crystal, space group, system, theory, remark, surface energy σ [J/m2]
Hf2ZnN, "R-3m, no. 166", "(11-20)-oriented surface, thickness t = 6.4 Å", DFT-LDA, doubtful: it includes the strain energy of another functional's geometry, 2.6
Cs2Li2GeO4, "P-1, no. 2", (010)-oriented surface, r²SCAN, -, 0.4
Y2RuZn4, "P4/nmm, no. 129", "(100)-oriented surface, terminated by 2 Zn over Y2Ru", r²SCAN, -, 1.4
FeCo3, "P-6m2, no. 187", (10-12)-oriented surface, r²SCAN, -, 2.3